First-principles data

1. DyPt2Ge2 (space group P4/nmm): DFT (r2SCAN) per-atom electron population of the occupied Ge(4p) states 2.9, occupied Ge 4p band centre relative to E$_F$ -4.25 eV
2. monoclinic Ti$_2$Ni$_4$Zn$_3$ (space group C2/m): DFT (r2SCAN) electronic density of states at the Fermi level N(E$_F$) 0.42 per eV per atom
3. Sc2Pd2Au (space group P4/mbm): DFT (r2SCAN) width of the hyperbolic region 0.00 eV, avg. Im ε$_{inter}$ for λ from 800 to 2500 nm 32
4. triclinic CaAu$_6$Al$_3$ (space group P1): DFT (r2SCAN) resistivity–mean free path product along the worst axis 18.8 ×10⁻¹⁶ Ω m²
5. hexagonal Ba$_{10}$Ge$_7$O$_3$ (space group P-6m2): DFT (r2SCAN) resistivity–mean free path product along the worst axis 146 ×10⁻¹⁶ Ω m²
6. C16H18N4O4 (space group P-1): r2SCAN+rVV10 electron effective mass for density of states calculations 3.7 mₑ, effective conduction band density of states (300 K) 1.8e+20 cm⁻³, energy separation to the next conduction band 1.44 eV, hole mass 7.3 mₑ, m$_h$* (DOS) 11 mₑ, effective DOS N$_v$ (T = 300 K) 8.5e+20 cm⁻³
7. HfGeSeTe3 (space group Cmc21), at 2 GPa: PET-OMAD-S+D3(BJ) (machine-learned potential) cell volume per atom 24.3 Å3/atom
8. PuYRbBr6 (space group P-31c, trigonal): r2SCAN+rVV10 E$_f$ -1.99 eV/atom
9. trigonal NaNpMoO$_6$ (space group P-31c): DFT (r2SCAN) magnitude of the Np spin magnetic moment with spin-orbit coupling 1.33 μ_B, magnitude of the Mo spin magnetic moment with spin-orbit coupling 0.29 μ_B, total m$_s$ (with SOC) 1.87 μB per formula unit
10. rhombohedral CaMg$_2$Zn$_2$Sn$_2$ (space group R-3m): DFT (r2SCAN) Sn-site V$_{zz}$ -3.84 ×10²¹ V/m², (V$_{xx}$ − V$_{yy}$)/V$_{zz}$ at the Sn site 0.00
11. monoclinic Ta$_2$NiSe$_4$S$_2$ (space group C2/m): r2SCAN+rVV10 bare intraband plasma frequency ħω_p 2.18 eV, smallest principal Drude plasma energy ħω_p 0.30 eV, lowest plasmon excitation energy 9.26 eV, solar absorptance at zero transmittance 64 %, visible transmittance T$_{vis}$ at a film thickness of 10 nm 42 %, width of the hyperbolic region 0.40 eV
12. rhombohedral RuIrPd$_2$ (space group R3m): DFT (r2SCAN) average Bader volume of Ru 13.4 Å3, average Bader volume of Ir 14.9 Å3, average Bader volume of Pd 14.6 Å3